Computed values

| Formula | Space group | Functional | Remark | Hole effective mass (harmonic mean over directions) [m₀] |
|---|---|---|---|---|
| C12H14N4O6Zn | P-1 | PBEsol+D3 | doubtful | 2.815 |